First-principles data

Q: What does HSE06 + SOC give for AlN/In0.0625Al0.3125Ga0.625N, strained to AlN (0001)?
A: The conduction band step from the first layer to the second layer is -1.321 eV, the computed Eg(first layer) is 5.636 eV and the computed Eg(second layer) is 3.523 eV.